Simulation summary

Y2PtSe5 (P2_1/m) | r²SCAN+rVV10 | unit cell volume (Z = 8): 1682 Å³
As2S2Te (R3m) | rev-vdW-DF2 | conventional cell volume (hexagonal axes, Z = 3): 342.3 Å³
WMoN2 (Imm2) | DFT (PBE) | unit cell volume: 82.33 Å³ | number of formula units Z: 2
K2CaBr4 (C2/m) | PET-OMat-S (machine-learned potential) | volume of the unit cell (14 atoms): 498.6 Å³ | volume per atom: 35.61 Å³